First-principles data

Q: What does strained cells' levels (r2SCAN, without spin-orbit coupling) give for As1 Cd1 P1 [I2$_1$2$_1$2$_1$] (temperature: 600, bands: hse06, carriers: electrons, doping: 19)?
A: The CBM deformation potential E$_{def}$ is 4.0 eV.